Simulation summary

Crystal, Space group, Method, Remark, Result
tetragonal BeZn₃Te₄, P4̄m2, GW (G0W0 from r2SCAN), -, theoretical min. direct gap 2.884 eV
"iron-tantalum-boron metallic glass (67 at.% Fe, 18 at.% Ta and 15 at.% B)", -, r2SCAN, a learned potential made the glass, dens. 9.932 g/cc; mean coordination 12.19; average bond length d_avg 2.567 Å; formation energy per atom 0.048 eV atom⁻¹